We ran PET-MAD-S 1.6+D3(BJ) (machine-learned potential) on rocksalt potassium bromide and found that its volume of the unit cell (8 atoms) is 280.2 Å³.

When Y2MgO4 (space group Pnma) is calculated with r2SCAN meta-GGA, the volume of the unit cell is 336.8 Å³ and the number of atoms in the cell is 28.

We ran r2SCAN meta-GGA on Ru2BP (space group Pmn21) and found that its volume of the unit cell is 93.52 Å³ and its number of atoms in the cell is 8.

When AGGS (space group I-4) is calculated with r2SCAN meta-GGA, the volume of the unit cell (Z = 2) is 318.4 Å³.